compound & symmetry & system & functional & deformation potential constant for holes [eV] \\
\hline
Mg$_{3}$Cd$_{5}$Se$_{16}$ & R-3 & temperature: 600, bands: hse06, carriers: holes, doping: 19 & strained cells' levels (r2SCAN, without spin-orbit coupling) & 1.1 \\
Fe$_{3}$Al$_{2}$Si$_{3}$ & P-1 & - & strained cells' levels (r2SCAN, without spin-orbit coupling) & 2.8 \\
ZrSnO$_{3}$ & R-3 & - & strained cells' levels (r2SCAN, without spin-orbit coupling) & 2.6 \\
PtSiS & P2$_{1}$3 & temperature: 900, bands: hse06, carriers: holes, doping: 19 & strained cells' levels (r2SCAN, without spin-orbit coupling) & 1.7 \\
Cd$_{2}$Te$_{3}$O$_{8}$ & C2/c & temperature: 900, bands: hse06, carriers: holes, doping: 19 & strained cells' levels (r2SCAN, without spin-orbit coupling) & 1.0 \\
Cs4ZnP2 & R-3m & - & strained cells' levels (r2SCAN, without spin-orbit coupling) & 1.3 \\